DFT results

At the PET-OMat-S (machine-learned potential) level, NpNi2Sn2 [I4/mmm] shows a unit cell volume (10 atoms) of 200.4 Å³ and a volume per atom of 20.04 Å³.
According to r2SCAN meta-GGA, Ba3Ir2Zn7 [I4/mmm] has a cell volume of 632.2 Å³ and a number of formula units Z of 2.
According to rev-vdW-DF2, La2SnN [R-3m] has a cell volume (hexagonal axes, Z = 3) of 308.0 Å³ and a volume per atom of 25.67 Å³.
At the r2SCAN meta-GGA level, CoGd [R$\bar{3}$m] shows a conventional cell volume (hexagonal axes, Z = 6) of 279.8 Å³.